Calculated properties

crystal & space group & case & method & median speed (heat carriers along the best direction) [km/s] & median lifetime (heat carriers along the best direction) [ps] \\
\hline
rhombohedral GaTe (gallium monotelluride) & R-3m & absolute temperature 300 K & r2SCAN+rVV10 & 1.5 & 44 \\